Q: What does r2SCAN+rVV10 with HSE06 band edges give for Ti (0001)/Ca3BiN (100), fit 2 (remark: this method failed a lab check: a barrier's change between two metals on one substrate)?
A: The ΦBn is 0.302 eV.

Q: What does r2SCAN with HSE06 band edges give for ZrPd3 on diamond (001) (remark: this method failed its lab check)?
A: The ΦBn is 4.49 eV and the ΦBp is 0.81 eV.

Task: estimate the r2SCAN with HSE06 band edges result for Ti3Cu4 on Ga2AsP(110) (remark: this method failed its lab check).
Answer: ΦBn 1.00 eV and ΦBp 0.81 eV

Q: What does r2SCAN+rVV10 with HSE06 band edges give for TiN(001) on K-ended KMgF3(001) (cubic perovskite structure) (remark: the interface didn't stay intact)?
A: The ΦBn is 2.96 eV.